First-principles data

## Sr3Zn4Sn2 (space group C2/m)
r2SCAN results
energy above the convex hull: 40 meV/atom
cohesive energy: 2.46 eV/atom
electronic density of states at the Fermi level N(E_F): 0.37 per eV per atom
bare electronic specific heat coefficient γ: 7.92 mJ/(mol K²)
density ρ: 5.23 g cm⁻³
SOC-corrected formation energy: -0.483 eV/atom

## Ti5Ta (space group P-62m)
r2SCAN results
energy above the convex hull: 73 meV/atom
cohesive energy: 5.16 eV/atom
electronic density of states at the Fermi level N(E_F): 1.36 per eV per atom
bare electronic specific heat coefficient γ: 19.20 mJ/(mol K²)
density ρ: 6.65 g cm⁻³
SOC-corrected formation energy: 0.068 eV/atom

## LaTa2Ru3 (space group P4/mmm)
r2SCAN results
energy above the convex hull: 13 meV/atom
cohesive energy: 6.83 eV/atom
electronic density of states at the Fermi level N(E_F): 0.62 per eV per atom
bare electronic specific heat coefficient γ: 8.70 mJ/(mol K²)
density ρ: 12.41 g cm⁻³
SOC-corrected formation energy: -0.385 eV/atom

## Ti4CrRh3 (space group P4/mmm)
r2SCAN results
energy above the convex hull: 32 meV/atom
cohesive energy: 5.44 eV/atom
electronic density of states at the Fermi level N(E_F): 0.79 per eV per atom
bare electronic specific heat coefficient γ: 14.88 mJ/(mol K²)
density ρ: 7.90 g cm⁻³

## Ba3Ir4Ge16 (space group I4/mmm)
r2SCAN results
energy above the convex hull: 15 meV/atom
cohesive energy: 4.59 eV/atom
electronic density of states at the Fermi level N(E_F): 0.48 per eV per atom
bare electronic specific heat coefficient γ: 26.0 mJ/(mol K²)
density ρ: 8.09 g cm⁻³
SOC-corrected formation energy: -0.382 eV/atom

## LaZn3In (space group Cmme)
r2SCAN results
energy above the convex hull: 1 meV/atom
cohesive energy: 2.59 eV/atom
electronic density of states at the Fermi level N(E_F): 0.42 per eV per atom
bare electronic specific heat coefficient γ: 4.90 mJ/(mol K²)
density ρ: 7.12 g cm⁻³

## Sr8NiIn2 (space group C2/m)
r2SCAN results
energy above the convex hull: 99 meV/atom
cohesive energy: 2.32 eV/atom
electronic density of states at the Fermi level N(E_F): 0.62 per eV per atom
bare electronic specific heat coefficient γ: 16.1 mJ/(mol K²)
density ρ: 3.39 g cm⁻³

## Y3PtCu3 (space group Imm2)
r2SCAN results
energy above the convex hull: 80 meV/atom
cohesive energy: 4.75 eV/atom
electronic density of states at the Fermi level N(E_F): 0.73 per eV per atom
bare electronic specific heat coefficient γ: 12.04 mJ/(mol K²)
density ρ: 7.45 g cm⁻³
SOC-corrected formation energy: -0.497 eV/atom

## Y4AlGe8 (space group Pmm2)
r2SCAN results
energy above the convex hull: 69 meV/atom
cohesive energy: 4.51 eV/atom
electronic density of states at the Fermi level N(E_F): 0.27 per eV per atom
bare electronic specific heat coefficient γ: 8.2 mJ/(mol K²)
density ρ: 5.87 g cm⁻³

## Pd7InBi2As2 (space group C2/m)
r2SCAN results
energy above the convex hull: 76 meV/atom
cohesive energy: 3.80 eV/atom
electronic density of states at the Fermi level N(E_F): 0.42 per eV per atom
bare electronic specific heat coefficient γ: 11.8 mJ/(mol K²)
density ρ: 10.26 g cm⁻³
SOC-corrected formation energy: -0.339 eV/atom

## WPd14Cu (space group P4/mmm)
r2SCAN results
energy above the convex hull: 17 meV/atom
cohesive energy: 4.39 eV/atom
electronic density of states at the Fermi level N(E_F): 0.84 per eV per atom
bare electronic specific heat coefficient γ: 31.5 mJ/(mol K²)
density ρ: 12.24 g cm⁻³
SOC-corrected formation energy: -0.057 eV/atom

## VFeCoRh (space group I-4m2)
r2SCAN results
energy above the convex hull: 162 meV/atom
cohesive energy: 5.05 eV/atom
electronic density of states at the Fermi level N(E_F): 0.68 per eV per atom
bare electronic specific heat coefficient γ: 6.40 mJ/(mol K²)
density ρ: 8.88 g cm⁻³

## MgHf3 (space group I4/mmm)
r2SCAN results
energy above the convex hull: 102 meV/atom
cohesive energy: 5.10 eV/atom
electronic density of states at the Fermi level N(E_F): 0.57 per eV per atom
bare electronic specific heat coefficient γ: 5.36 mJ/(mol K²)
density ρ: 10.74 g cm⁻³
SOC-corrected formation energy: 0.099 eV/atom

## LaMgIrSi2 (space group I-4m2)
r2SCAN results
energy above the convex hull: 81 meV/atom
cohesive energy: 5.19 eV/atom
electronic density of states at the Fermi level N(E_F): 0.38 per eV per atom
bare electronic specific heat coefficient γ: 4.50 mJ/(mol K²)
density ρ: 7.32 g cm⁻³
SOC-corrected formation energy: -0.769 eV/atom

## WPd6Al (space group P4/mmm)
r2SCAN results
energy above the convex hull: 73 meV/atom
cohesive energy: 4.82 eV/atom
electronic density of states at the Fermi level N(E_F): 0.53 per eV per atom
bare electronic specific heat coefficient γ: 10.00 mJ/(mol K²)
density ρ: 12 g cm⁻³
SOC-corrected formation energy: -0.298 eV/atom

## BaNi5P3 (space group Cmcm)
r2SCAN results
energy above the convex hull: 43 meV/atom
cohesive energy: 4.66 eV/atom
electronic density of states at the Fermi level N(E_F): 0.55 per eV per atom
bare electronic specific heat coefficient γ: 11.61 mJ/(mol K²)
density ρ: 6.91 g cm⁻³

## Na2MnVSe4 (space group P2/m)
r2SCAN results
energy above the convex hull: 0.0 meV/atom
cohesive energy: 3.61 eV/atom
electronic density of states at the Fermi level N(E_F): 0.34 per eV per atom
bare electronic specific heat coefficient γ: 6.48 mJ/(mol K²)
density ρ: 4.59 g cm⁻³

## Mg3In5Ga3 (space group P-62m)
r2SCAN results
energy above the convex hull: 112 meV/atom
cohesive energy: 2.34 eV/atom
electronic density of states at the Fermi level N(E_F): 0.39 per eV per atom
bare electronic specific heat coefficient γ: 10.0 mJ/(mol K²)
density ρ: 5.61 g cm⁻³

## YAg6Ga2 (space group P4/mmm)
r2SCAN results
energy above the convex hull: 53 meV/atom
cohesive energy: 3.21 eV/atom
electronic density of states at the Fermi level N(E_F): 0.40 per eV per atom
bare electronic specific heat coefficient γ: 8.46 mJ/(mol K²)
density ρ: 8.71 g cm⁻³

## erbium rhodium boride (ErRh4B4) (space group I4_1/acd)
r2SCAN results
energy above the convex hull: 21 meV/atom
electronic density of states at the Fermi level N(E_F): 0.52 per eV per atom
bare electronic specific heat coefficient γ: 11.07 mJ/(mol K²)
density ρ: 9.98 g cm⁻³

## BaSrCu10 (space group Pmmm)
r2SCAN results
energy above the convex hull: 37 meV/atom
cohesive energy: 3.56 eV/atom
electronic density of states at the Fermi level N(E_F): 0.45 per eV per atom
bare electronic specific heat coefficient γ: 12.8 mJ/(mol K²)
density ρ: 7.38 g cm⁻³

## ordered CoSeI0.5Cl0.5 (space group Pmm2)
r²SCAN+rVV10 results
energy above the convex hull: 107 meV/atom
cohesive energy: 3.43 eV/atom
electronic density of states at the Fermi level N(E_F): 0.12 per eV per atom
bare electronic specific heat coefficient γ: 0.84 mJ/(mol K²)
density ρ: 5.66 g cm⁻³
SOC-corrected formation energy: -0.407 eV/atom

## Mg2Co3Ga5 (space group C2/c)
r2SCAN results
energy above the convex hull: 111 meV/atom
cohesive energy: 3.28 eV/atom
electronic density of states at the Fermi level N(E_F): 0.37 per eV per atom
bare electronic specific heat coefficient γ: 8.8 mJ/(mol K²)
density ρ: 6.57 g cm⁻³

## Mg2Ni3Ir (space group P63/mmc)
r2SCAN results
energy above the convex hull: 0.0 meV/atom
cohesive energy: 4.35 eV/atom
electronic density of states at the Fermi level N(E_F): 0.47 per eV per atom
bare electronic specific heat coefficient γ: 6.60 mJ/(mol K²)
density ρ: 8.52 g cm⁻³
SOC-corrected formation energy: -0.261 eV/atom